Computed values

Ca2GeP2 (Cmc2_1) / DFT (r2SCAN) / wavenumber ν̃ of the most intense IR line 280 1/cm / infrared intensity IIR of the strongest IR-active phonon 440 km/mol / IR intensity summed over all modes 2684 km/mol / maximum polar-mode LO frequency ωLO 362 1/cm
magnesium palladium oxide Mg2PdO4 (Cmmm) / DFT (r2SCAN) / wavenumber ν̃ of the most intense IR line 539 1/cm / infrared intensity IIR of the strongest IR-active phonon 1283 km/mol / IR intensity summed over all modes 3645 km/mol / maximum polar-mode LO frequency ωLO 681 1/cm
NH4V(HPO3)2 (Cmc2_1) / r2SCAN+U+rVV10 and HSE06 / wavenumber ν̃ of the most intense IR line 1033 1/cm / infrared intensity IIR of the strongest IR-active phonon 1528 km/mol / IR intensity summed over all modes 12433 km/mol / maximum polar-mode LO frequency ωLO 3537 1/cm
calcium scandium aluminum selenide Ca2ScAlSe5 (Cmc2_1) / DFT (r2SCAN) / wavenumber ν̃ of the most intense IR line 179 1/cm / infrared intensity IIR of the strongest IR-active phonon 813 km/mol / IR intensity summed over all modes 3509 km/mol / maximum polar-mode LO frequency ωLO 440 1/cm
potassium tellurate(IV) (P-3) / DFT (r2SCAN) / wavenumber ν̃ of the most intense IR line 715 1/cm / infrared intensity IIR of the strongest IR-active phonon 977 km/mol / IR intensity summed over all modes 1765 km/mol / maximum polar-mode LO frequency ωLO 772 1/cm
yttrium vanadium oxide Y3VO6 (R-3) / r2SCAN+U and HSE06 / wavenumber ν̃ of the most intense IR line 431 1/cm / infrared intensity IIR of the strongest IR-active phonon 1801 km/mol / IR intensity summed over all modes 8744 km/mol / maximum polar-mode LO frequency ωLO 665 1/cm
BeGeAs2 (I-42d) / DFT (r2SCAN) / wavenumber ν̃ of the most intense IR line 516 1/cm / infrared intensity IIR of the strongest IR-active phonon 228 km/mol / IR intensity summed over all modes 616 km/mol / maximum polar-mode LO frequency ωLO 546 1/cm
RuPS (P2_1/c) / DFT (r2SCAN) / wavenumber ν̃ of the most intense IR line 327 1/cm / infrared intensity IIR of the strongest IR-active phonon 563 km/mol / IR intensity summed over all modes 1960 km/mol / maximum polar-mode LO frequency ωLO 458 1/cm